Calculated properties

Task: estimate the r²SCAN result for hexagonal Gd2Cu2GeSn (P-6m2).
Answer: lowest zone-center optical phonon frequency (negative if imaginary) -54.15 cm-1

Q: What does r²SCAN give for orthorhombic Na3AgO2 (Ibam)?
A: The lowest zone-center optical phonon frequency (negative if imaginary) is 99.79 cm-1, the mean clamped-ion dielectric constant is 3.737 and the n_avg (long-wavelength limit, mean over directions) is 1.933.

Task: estimate the MACE-MPA-0 (machine-learned potential) result for rhombohedral Nb2AuC (R-3m) (+1.5% biaxial strain in the (10-10) plane).
Answer: lowest zone-center optical phonon frequency (negative if imaginary) 62.79 cm-1

Task: estimate the Hartree-Fock+SOC result for chalcopyrite magnesium germanium diarsenide (at 1.5 GPa).
Answer: lowest zone-center optical phonon frequency (negative if imaginary) 103.1 cm-1

Task: estimate the GGA-PBEsol result for Ga3P2As (P63mc).
Answer: lowest zone-center optical phonon frequency (negative if imaginary) 41.76 cm-1, average lattice thermal conductivity at 300 K 38.46 W/mK, κL (⊥ c, 300 K) 43.57 W/mK, c-axis lattice thermal conductivity at 300 K 28.25 W/mK and isotropic average of the lattice thermal conductivity tensor at 300 K in the absence of isotopic disorder 39.79 W/mK

Q: What does GGA-PBEsol give for wurtzite ZnSe (P63mc) (-3% biaxial strain in the (10-10) plane)?
A: The lowest zone-center optical phonon frequency (negative if imaginary) is 39.72 cm-1, the mean clamped-ion dielectric constant is 7.211 and the n_avg (long-wavelength limit, mean over directions) is 2.685.
Measurements on unstrained ZnSe (F-43m) find a refractive index of 2.66 (wavelength given as 500-600 nm). Measurements on unstrained ZnSe (cubic, F-43m) find an electronic permittivity of 5.9.

Q: What does rVV10 give for orthorhombic iodine(V) fluoride (Cmc21)?
A: The lowest zone-center optical phonon frequency (negative if imaginary) is -40.17 cm-1.

Q: What does GGA-PBEsol give for trigonal Cu2Al7 (P-31m)?
A: The lowest zone-center optical phonon frequency (negative if imaginary) is 96.73 cm-1, the ρc (phonon-limited, 300 K) is 6.471 μΩ cm and the electron mean free path at 300 K is 13.48 nm.

Task: estimate the SevenNet-0 (machine-learned potential) result for rhombohedral KB2BiO6 (R-3).
Answer: lowest zone-center optical phonon frequency (negative if imaginary) 97.77 cm-1

Q: What does r²SCAN give for orthorhombic PtAu5 (Cmmm) (-3.6% biaxial strain in the (100) plane, other dimensions held)?
A: The lowest zone-center optical phonon frequency (negative if imaginary) is 84.13 cm-1.

Q: What does r²SCAN give for tetragonal Ni3Sn (I4/mmm) (-3% biaxial strain in the (110) plane)?
A: The lowest zone-center optical phonon frequency (negative if imaginary) is 167.2 cm-1.

Q: What does GGA-PBEsol give for Mg3Zn2O5 (I4/mmm) (at 6 GPa)?
A: The lowest zone-center optical phonon frequency (negative if imaginary) is 113.2 cm-1, the average lattice thermal conductivity at 300 K is 17.73 W/mK, the κL (⊥ c, 300 K) is 19.80 W/mK and the isotropic average of the lattice thermal conductivity tensor at 300 K in the absence of isotopic disorder is 18.28 W/mK.

Q: What does PET-OMat-S (machine-learned potential) give for hexagonal TiAu2Al (P63/mmc)?
A: The lowest zone-center optical phonon frequency (negative if imaginary) is 41.45 cm-1.

Q: What does MACE-MPA-0 (machine-learned potential) give for BaRuN (P42/mmc)?
A: The lowest zone-center optical phonon frequency (negative if imaginary) is 22.09 cm-1.

Task: estimate the r²SCAN result for monoclinic Cd2Zn2SeS3 (C2) (on the lattice of Mg2Zn2SeS3).
Answer: lowest zone-center optical phonon frequency (negative if imaginary) 53.98 cm-1, mean clamped-ion dielectric constant 5.727 and n_avg (long-wavelength limit, mean over directions) 2.393

Task: estimate the EAM (force field) result for hexagonal Ti2PtCuAl2 (P-6m2).
Answer: lowest zone-center optical phonon frequency (negative if imaginary) -50.84 cm-1